Q: What does r²SCAN give for nickel-palladium-phosphorus metallic glass (40 at.% Ni, 40 at.% Pd and 20 at.% P) (remark: a learned potential made the glass; this method failed its lab check)?
A: The total thermal conductivity (300 K) is 6.55 W m-1 K-1, the electronic thermal conductivity at 300 K is 5.89 W m-1 K-1 and the phonon contribution to the thermal conductivity at 300 K is 0.66 W m-1 K-1.